Simulation summary

1. Cu2DyNaF8 (I422, tetragonal): r²SCAN splitting between the top valence band and the next same-spin band 0.00 eV
2. HfCu2Te3 (P21/m, monoclinic): GGA-PBEsol Hill shear modulus 24.54 GPa, aggregate Young's modulus Y (VRH) 60.69 GPa, polycrystalline Poisson's ratio ν (Hill average) 0.237, isotropic aggregate V_P 2.970 km/s, polycrystalline shear wave velocity 1.745 km/s, Debye temperature from elastic constants 200.6 K